PET-OMat-S+D3(BJ) (machine-learned potential) predicts that Ca5MgTe5S (space group Cm) has a cell volume of 690.2 Å³ and a number of atoms in the cell of 24. GGA-PBE gives MoRu (space group R-3m) a conventional cell volume (hexagonal axes, Z = 3) of 88.97 Å³. r²SCAN gives La2Mg3Cu2 (space group C2/m) a cell volume (Z = 2) of 333.1 Å³. AM05 gives Pd3Si2 (space group P-6m2) a unit cell volume (Z = 1) of 75.97 Å³ and a volume per atom of 15.19 Å³. GGA-PBEsol predicts that Cs2TiF6 (space group P-3m1) has a volume of the unit cell of 163.7 Å³ and a number of atoms in the cell of 9. GGA-PBEsol gives Ga6P5N (space group P31m) a unit-cell volume (12 atoms) of 220.1 Å³. LDA predicts that CuGaAl (space group Fmmm) has a unit-cell volume (24 atoms) of 343.2 Å³. r²SCAN predicts that LiAsTeO6 (space group P42nm) has a unit cell volume of 176.2 Å³ and a number of atoms in the cell of 18. GGA-PBEsol predicts that MoAlB4 (space group P6/mmm) has a cell volume (Z = 1) of 51.19 Å³. r²SCAN gives HfFe2Si2 (space group Pbcm) a volume of the unit cell (20 atoms) of 263.0 Å³. PET-OMAD-S (machine-learned potential) predicts that NbVIr6 (space group Fm-3m) has a unit cell volume of 452.6 Å³ and a number of formula units Z of 4. GGA-PBEsol gives Sc4Sn2N (space group I4/mmm) a conventional cell volume (Z = 2) of 278.0 Å³. LDA gives C2H3As (space group Cmc2_1) a unit cell volume of 280.2 Å³, a number of formula units Z of 4 and a volume per atom of 11.68 Å³. GGA-PBEsol gives HfNb3Ti2C6 (space group C2/m) a volume of the unit cell of 260.9 Å³ and a number of formula units Z of 2. r2SCAN+rVV10 predicts that LiNbSeS (space group P63mc) has a unit-cell volume (8 atoms) of 134.5 Å³. PW91 gives LaPd5 (space group P6/mmm) a volume of the conventional unit cell (Z = 1) of 112.7 Å³ and a volume per atom of 18.78 Å³. GGA-PBE predicts that LiNbO2 (space group P63/mmc) has a cell volume V (Z = 2) of 77.64 Å³. GGA-PBEsol gives Ca3Hf2S7 (space group I4/mmm) a unit cell volume of 560.1 Å³ and a number of formula units Z of 2. GGA-PBE gives ordered YSc1.5Ga0.5N3 (space group Cm) a cell volume V (24 atoms) of 297.9 Å³. r²SCAN predicts that Co3As (space group Pm-3n) has a conventional cell volume of 93.34 Å³ and a number of atoms in the cell of 8. vdW-DF-cx gives Mg2MoWSe8 (space group C2) a volume of the unit cell of 598.3 Å³ and a number of formula units Z of 2. optPBE-vdW predicts that SrAg4Zn (space group P-6m2) has a unit cell volume (Z = 1) of 131.9 Å³. r2SCAN+rVV10 predicts that K4MnTe2Cl2 (space group P4_2/mmc) has a conventional cell volume (Z = 2) of 600.1 Å³. GGA-PBEsol gives cubic ZnTe a cell volume of 223.0 Å³, a number of atoms in the cell of 8 and a volume per atom of 27.88 Å³. r²SCAN predicts that Ti12O25 (space group C2/m) has a cell volume (Z = 4) of 1721 Å³ and a volume per atom of 11.63 Å³. LDA gives Rb2TlCl5 (space group I4mm) a unit cell volume of 480.8 Å³ and a number of formula units Z of 2. GGA-PBEsol gives NiCu2 (space group Immm) a cell volume V of 66.15 Å³, a number of atoms in the cell of 6 and a volume per atom of 11.03 Å³. GGA-PBE gives ordered Al0.75Ga0.25P0.5As0.5 (space group R3m) a unit-cell volume (hexagonal axes) of 532.4 Å³ and a number of atoms in the cell of 24. r2SCAN+rVV10 gives Bi2ScS4Cl (space group C2/m) a unit cell volume (Z = 2) of 366.7 Å³ and a volume per atom of 22.92 Å³. r²SCAN predicts that HgAg5Zn2 (space group I4/mmm) has a unit-cell volume of 274.5 Å³ and a number of formula units Z of 2. GGA-PBEsol gives Co3CuAl4 (space group P4/mmm) a conventional cell volume of 93.10 Å³ and a number of formula units Z of 1. r²SCAN gives Ag6RhF12 (space group R-3) a volume of the conventional unit cell (hexagonal axes, 57 atoms) of 829.4 Å³ and a volume per atom of 14.55 Å³.